We ran PW91 on YNi2B2C [I4/mmm] and found that its unit cell volume (Z = 2) is 130.6 Å³.
We ran PBEsol on chalcopyrite CuInTe₂ and found that its volume of the conventional unit cell is 472.9 Å³, its number of atoms in the cell is 16 and its volume per atom is 29.56 Å³.
When Ti4PtZn [Cmmm] is calculated with BLYP, the cell volume V is 201.9 Å³, the number of atoms in the cell is 12 and the volume per atom is 16.83 Å³.
When Ni₃AuCu₂Sb₂ [Amm2, #38] is calculated with r2SCAN, the unit cell volume (16 atoms) is 232.2 Å³.
We ran PET-OMat-S+D3(BJ) (machine-learned potential) on Ga3PAs2 [Pmm2] and found that its volume of the conventional unit cell is 263.7 Å³ and its number of atoms in the cell is 12.
When PbSn₄S₅ [I4/mmm, #139] is calculated with PBEsol, the volume of the unit cell (20 atoms) is 481.0 Å³.
We ran PBEsol on Na₅PS₄Br₂ [Amm2, #38] and found that its conventional cell volume is 597.1 Å³ and its number of formula units Z is 2.
We ran PBEsol on Ca4LaYN4 [P2/m] and found that its cell volume V (Z = 1) is 205.3 Å³.
When LiBiF₆ [P4₂/m, #84] is calculated with r2SCAN, the unit cell volume (Z = 2) is 260.2 Å³.
When LaSi [Cmcm, #63] is calculated with r2SCAN, the unit cell volume is 413.0 Å³ and the number of formula units Z is 8.
We ran PET-MAD-S 1.6 (machine-learned potential) on tetragonal BaTiO₃ and found that its cell volume is 64.72 Å³ and its number of formula units Z is 1.
When K2Mn2OS2 [I4/mmm] is calculated with r2SCAN+rVV10, the volume of the conventional unit cell (14 atoms) is 273.0 Å³.
When Be3Te8SeO16F12 [Pm] is calculated with vdW-DF-cx, the cell volume (40 atoms) is 574.4 Å³.
When Ga3AlN4 [Pm] is calculated with r2SCAN, the unit cell volume is 89.04 Å³, the number of formula units Z is 1 and the volume per atom is 11.13 Å³.
When WV₃C₄ [Pmm2, #25] is calculated with HSE06, the cell volume is 74.80 Å³ and the number of formula units Z is 1.
We ran PBEsol on Cd₄S₃Te [P3m1, #156] and found that its cell volume is 215.7 Å³, its number of formula units Z is 1 and its volume per atom is 26.97 Å³.